Calculated properties

Formula  Space group  Functional  Remark  Result  experimental value
LaCr3  I4/mmm  PET-OMat, harmonic, at constant volume, on a structure that the potential relaxed and DFT didn't  -  harmonic heat capacity at 298 K by a learned potential 91.2 J/(mol K)  -
sodalite (Na<sub>4</sub>Al<sub>3</sub>Si<sub>3</sub>O<sub>12</sub>Cl)  -  r2SCAN meta-GGA  -  isochoric heat capacity (50 K) 67 J/(mol K); isochoric heat capacity (100 K) 175 J/(mol K); isochoric heat capacity (200 K) 310 J/(mol K); isochoric heat capacity (298 K) 393 J/(mol K); isochoric heat capacity (600 K) 506 J/(mol K); isochoric heat capacity (1000 K) 545 J/(mol K)  heat capacity 806.87 J/(mol K) for Na8Al6Si6O24Cl2 (sodalite, 298.15 K)
Zr2NbGa2  P4/mbm  r2SCAN meta-GGA  -  energy above hull 50 meV/atom; cohesive energy 5.25 eV/atom; states at Fermi level 0.73 per eV per atom; unenhanced Sommerfeld coefficient 8.55 mJ/(mol K²); density 7.28 g/cm³  -
Ca2HfZrO6  P21/c  r2SCAN meta-GGA  -  isochoric heat capacity (50 K) 28 J/(mol K); isochoric heat capacity (100 K) 86 J/(mol K); isochoric heat capacity (200 K) 163 J/(mol K); isochoric heat capacity (298 K) 200 J/(mol K); isochoric heat capacity (600 K) 234 J/(mol K); isochoric heat capacity (1000 K) 244 J/(mol K)  -
HfNb<sub>3</sub>Ga<sub>2</sub>C<sub>2</sub>  P3m1  r2SCAN meta-GGA  -  energy above hull 11 meV/atom; cohesive energy 6.49 eV/atom; states at Fermi level 0.35 per eV per atom; unenhanced Sommerfeld coefficient 6.72 mJ/(mol K²); density 8.69 g/cm³; formation energy with spin-orbit coupling -0.672 eV/atom  -
CrAl4  I4/m  PBEsol+DMFT  -  electronic heat capacity coefficient γ 13.330 mJ/(mol K²)  -
a-Al<sub>34.8</sub>La<sub>5.2</sub>O<sub>60</sub>  -  r2SCAN+rVV10  a learned potential made the glass  vibrational entropy at 300 K 1.79 k_B per atom; zero-point energy 86.0 meV/atom  -
TiFeCoNi  Pmmm  r2SCAN meta-GGA  -  energy above hull 108 meV/atom; cohesive energy 4.92 eV/atom; states at Fermi level 0.52 per eV per atom; unenhanced Sommerfeld coefficient 4.92 mJ/(mol K²); density 7.73 g/cm³  -
Zn<sub>6</sub>InGa<sub>2</sub>  P4/mmm  r2SCAN meta-GGA  -  energy above hull 60 meV/atom; cohesive energy 1.82 eV/atom; states at Fermi level 0.28 per eV per atom; unenhanced Sommerfeld coefficient 5.85 mJ/(mol K²); density 7.11 g/cm³  -
MgZr5Sn3  P63/mcm  r2SCAN meta-GGA  -  energy above hull 56 meV/atom; cohesive energy 4.95 eV/atom; states at Fermi level 0.77 per eV per atom; unenhanced Sommerfeld coefficient 16.38 mJ/(mol K²); density 7.05 g/cm³; formation energy with spin-orbit coupling -0.508 eV/atom  -
co-substituted Ni<sub>3</sub>Ga<sub>7</sub> (Zn on 1/6 Ni sites, Sn on 6/14 Ga sites)  -  r2SCAN meta-GGA  it fails the test of stability  volume change on forming from the elements -9.34 %; heat of formation -0.108 eV/atom; energy above competing phases 0.16 eV/atom  -
LiSrPO<sub>4</sub>  P6<sub>1</sub>  r2SCAN meta-GGA  -  vibrational entropy (50 K) 9.1 J/(mol K); vibrational entropy (100 K) 34.3 J/(mol K); vibrational entropy (200 K) 84.0 J/(mol K); vibrational entropy (298 K) 126.0 J/(mol K); vibrational entropy (600 K) 221.9 J/(mol K); vibrational entropy (1000 K) 303.8 J/(mol K)  -